Computed values

DFT-PBE predicts that CaRhGeH (No. 129) has a unit cell volume of 130.7 Å³, a number of formula units Z of 2 and a volume per atom of 16.34 Å³. DFT (LDA) predicts that ZrNbW2Ge2 (No. 99) has a unit cell volume (6 atoms) of 98.23 Å³ and a volume per atom of 16.37 Å³. r2SCAN+D4 predicts that SBr2 (Aea2) has a unit cell volume (12 atoms) of 393.6 Å³. r2SCAN+D4 predicts that ZnAl2 (No. 164) has a unit cell volume of 45.99 Å³ and a number of formula units Z of 1. vdW-DF3-opt1 predicts that NaIBr2 (No. 12) has a unit cell volume (8 atoms) of 282.9 Å³ and a volume per atom of 35.36 Å³. DFT-PBE predicts that Cs2PdP2 (No. 63) has a unit cell volume (Z = 4) of 661.8 Å³ and a volume per atom of 33.09 Å³. DFT-PBEsol predicts that NiIn4 (No. 139) has a unit cell volume (10 atoms) of 210.9 Å³ and a volume per atom of 21.09 Å³. DFT-r2SCAN gives Zr4Pd5In (P4/mmm) a unit cell volume of 185.1 Å³, a number of formula units Z of 1 and a volume per atom of 18.51 Å³. DFT-r2SCAN predicts that K26Si6O25 (No. 143) has a unit cell volume (Z = 1) of 1084 Å³. DFT-r2SCAN gives CaSc3Rh4 (No. 166) a unit cell volume (hexagonal axes) of 411.6 Å³ and a number of formula units Z of 3. SevenNet-0+D3(BJ) (machine-learned potential) predicts that Al6AsP2Sb3 (No. 157) has a unit cell volume of 295.0 Å³ and a number of atoms in the cell of 12. SevenNet-l3i5 (machine-learned potential) gives Sc4Al3GaO12 (No. 146) a unit cell volume (hexagonal axes) of 630.1 Å³ and a number of atoms in the cell of 60. r2SCAN+rVV10 predicts that D023 hafnium trialuminide has a unit cell volume (16 atoms) of 268.3 Å³. MACE-MPA-0 (machine-learned potential) gives PdPt2Al (No. 123) a unit cell volume (4 atoms) of 60.26 Å³. DFT-r2SCAN gives HfNF (No. 216) a unit cell volume of 134.1 Å³, a number of atoms in the cell of 12 and a volume per atom of 11.17 Å³. DFT-r2SCAN predicts that AgBiF4 (No. 141) has a unit cell volume (Z = 4) of 363.4 Å³.